First-principles data

BeS₂Zn (space group Pna2₁, no. 33), (100) facet, 12.4 Å slab | DFT-HSE06 | surface energy 0.49 J/m²
GeO₅PtSr (space group C2/c, no. 15), electrons as charge carriers | r2SCAN + spin-orbit coupling (remark: The undoped crystal's own electrons and holes change the coefficient by 10 μV/K or more up to 10¹⁸ per cm³ at 600 K and up to 10¹⁹ at 900 K, and the second set's often at heavier doping and lower temperature too. Those values hang on the gap, and on giving electrons and holes the same relaxation time. r2SCAN usually makes a gap too narrow. HSE06 gives these bands a gap of 1.90 eV) | Seebeck coefficient at 600 K (doping 1e+18 per cm³) -372 μV/K | Seebeck coefficient at 600 K (doping 1e+19 per cm³) -395 μV/K | Seebeck coefficient at 600 K (doping 1e+20 per cm³) -211 μV/K | Seebeck coefficient at 600 K (doping 1e+21 per cm³) -73 μV/K
BaO₁₄Si₄Ta₂ (space group Cmm2, no. 35) | DFT-r2SCAN | volume 14.7 Å³ per atom
Gd₅O₁₂Y₃ (space group I2₁2₁2₁, no. 24) | DFT-r2SCAN | energy above hull 0.0 meV/atom | cohesive energy 7.11 eV/atom | density 6.69 g/cm³
As₂NaRb₅ (space group P6₃/mmc, no. 194) | r2SCAN+rVV10 | quadrupole coupling size (As) 18.7 MHz | highest NQR line (As) 9.36 MHz
silver aluminum telluride (AgAlTe₂) (space group P3m1, no. 156) | DFT-HSE06 | mean electron effective mass 0.22 electron masses
BaCaPa2O7 (space group I-4m2) | DFT-r2SCAN | formation energy -3.63 eV per atom
FeIn2S4 (space group I-4) | DFT-PBEsol | density of states within about 0.2 eV of the Fermi level 0.524 states/eV per atom | spin polarisation near the Fermi level -99.99 % | largest spin moment on one atom 3.174 μB
amorphous niobium titanium tellurium oxide (Nb₀.₄₇Ti₀.₃₄Te₀.₁₉O₂.₂₃₅) | DFT-r2SCAN (remark: a learned potential made the glass) | static dielectric constant 25.261
Co₈RhS₈ (space group Fm3̄m, no. 225) | DFT-r2SCAN | permittivity at 633 nm (ε1) 5.0 | permittivity at 633 nm (ε2) 25
a-HfO₂/AuIr interface | r2SCAN with HSE06 band edges (remark: a learned potential made the glass; doubtful) | hole barrier 3.163 eV
N₃ScW (space group P2₁/m, no. 11), V(W) center | r2SCAN with HSE06 band edges (remark: further charges may be stable) | transition level above valence band (+2/0) 1.27 eV | transition level below conduction band (+2/0) 1.31 eV | transition level above valence band (0/-1) 2.06 eV
MoSTe/MoSe₂ van der Waals heterostructure | r2SCAN+rVV10 with HSE06 band edges (remark: this method failed a lab check: barrier for holes) | hole barrier from the lower sheet into the upper -0.788 eV
Cd₄MgS₃Te₂ (space group R3m, no. 160), cell parameters taken from MgZn₄S₃Te₂ | DFT-HSE06 | computed band gap 1.17 eV
Al₂Mg₃O₁₂Si₃ garnet | HSE06+D3 | bulk modulus 183 GPa [expt.: bulk modulus = 171 GPa (pyrope, 300 K, synthetic sample, K' refined)]
beta-bismuth niobate | r2SCAN, of the electrons alone, at long wavelengths | refractive index 2.395 | birefringence 0.120
CoFeSn₂ (space group P2/m, no. 10), (001) facet, Sn termination above FeCo | DFT-r2SCAN | work function 4.42 eV
F₆InRh (space group R3̄, no. 148) | PET-MAD-S 1.6 (machine-learned potential) (remark: without LO-TO splitting) | highest zone-center phonon frequency 588 cm⁻¹
NiSb₂Se₄ (space group C2/m, no. 12) | r2SCAN+rVV10 | band centre from the valence band top (filled shells, Se 4p) -3.18 eV
Pb(001) on GeO2(101) (rutile structure) | r2SCAN+rVV10 | spacing 1.96 Å
B₂MoRu₅Sc₂ (space group P4/mbm, no. 127) | DFT-r2SCAN | volume 13.3 Å³ per atom
BaF₅Mo (space group C2/c, no. 15) | r2SCAN+U | bulk modulus 55 GPa
NbPtS2Se2 (space group Pm), sheet, 3 layers | r2SCAN+D3(BJ) (remark: doubtful) | work function 5.16 eV
Cu₄Er₄K₂S₉ (space group C2/m, no. 12) | r2SCAN shifted to the HSE06 gap (remark: 4f levels left out) | computed onset above band gap 1.09 eV | onset of direct absorption at 10 per μm 3.42 eV | direct absorption at 589 nm 0.00 per μm | efficiency of an ideal solar cell 0.5 μm thick by direct absorption 8.0 %